Simulation summary

| Crystal | Space group | Method | Magnetic moment [μB/atom] |
|---|---|---|---|
| NaZn(SO4)F | C2/c | r2SCAN+rVV10 | 0.0 |